{"formula": "SrB2S4", "sg": "R-3", "xc": "r²SCAN", "energy separation ΔE to the next valence band [eV]": 0.00}